First-principles data

Formula & Symmetry & System & Theory & Remark & γ_surf [J m-2] & measured \\
\hline
Au3Ge2(100) surface & P-1, #2 & thickness t = 4.9 Å & DFT-HSE06 & doubtful: it includes the strain energy of another functional's geometry & 0.53 & - \\
CdCl4Na2(111) surface & Pbam, #55 & terminated by Cl over Cl and Na & DFT-r2SCAN & - & 0.24 & - \\
AsGaNi2(111) surface & P2_1/c, #14 & spin-restricted & DFT-r2SCAN & - & 1.18 & - \\
B4Mo2NbV(010) surface & Amm2, #38 & thickness t = 4.7 Å & DFT-r2SCAN & - & 4.03 & - \\
MgCd5Te6 & Cm & (010) surface, 6.9 Å film & DFT-PBEsol & - & 0.29 & - \\
AgCuLi4Sb2(110) surface & I-42d, #122 & - & r2SCAN+rVV10 & - & 0.70 & - \\
NiPSc(001) surface & Pnma, #62 & thickness t = 14.0 Å & DFT-PBEsol & - & 2.18 & - \\
H6NaO6Ru(01-12) surface & R-3, #148 & - & r2SCAN+rVV10 & - & 0.53 & - \\
Mg6Pd3Sn(001) surface & P4/mmm, #123 & - & DFT-r2SCAN & - & 0.62 & - \\
Sc10Ge3Sb3 & P-62m & (10-10) surface & DFT-r2SCAN & - & 1.22 & - \\
AsGa6P5(10-10) surface & P31m, #157 & thickness t = 11.6 Å & DFT-r2SCAN & - & 0.80 & - \\
HgHo2Pb3(010) surface & Cmmm, #65 & - & DFT-r2SCAN & - & 0.67 & - \\
AgIn5Te8 & P-42m & (001) surface & DFT-r2SCAN & may be polar & 0.25 & - \\
HfO3Zn(11-26) surface & R-3c, #167 & - & DFT-r2SCAN & - & 1.38 & - \\
CaMg2As2 & P-3m1 & (10-11) surface & DFT-r2SCAN & - & 0.60 & - \\
WC-type tungsten mononitride(0001) surface & - & - & DFT-r2SCAN & - & 0.06 & - \\
La2OSb(001) surface & P4/nmm, #129 & - & DFT-r2SCAN & - & 0.55 & - \\
AlFeO4Zn(110) surface & Imma, #74 & terminated by half a layer of Zn over FeAlO4 & r2SCAN+U & - & 1.35 & - \\
Ti & R-3m & (11-20) surface, 4.3 Å film & DFT-HSE06 & doubtful: it includes the strain energy of another functional's geometry & 2.01 & Ti (phase not stated): mean surface energy 1.69 J/m² (solid-vapor, at the melting point) \\
FeMn2(103) surface & I4/mmm, #139 & - & DFT-r2SCAN & - & 2.08 & - \\
Hf2FeIn & P4/mmm & (110) surface, 4.3 Å film & mBEEF & doubtful: it includes the strain energy of another functional's geometry & 1.45 & - \\
N3WY(100) surface & Ama2, #40 & thickness t = 7.5 Å & DFT (LDA) & doubtful: it includes the strain energy of another functional's geometry & 1.59 & - \\
tungsten(VI) oxide(01-12) surface & R3c, #161 & - & DFT-r2SCAN & - & 0.48 & - \\
AlCu3Ti2(11-20) surface & P6_3/mmc, #194 & - & DFT-r2SCAN & - & 2.03 & - \\